r²SCAN with spin–orbit coupling gives CsRbSn2Bi2 [P3m1] an Eg (r2SCAN+SOC) of 0.13 eV.
r²SCAN with spin–orbit coupling gives CsGaHO10P3 [No. 29] an Eg (r2SCAN+SOC) of 5.87 eV.
r²SCAN with spin–orbit coupling predicts that F6RbSnTl [No. 163] has an Eg (r2SCAN+SOC) of 4.29 eV.
r²SCAN with spin–orbit coupling gives potassium ditellurite [No. 14] an Eg (r2SCAN+SOC) of 3.83 eV.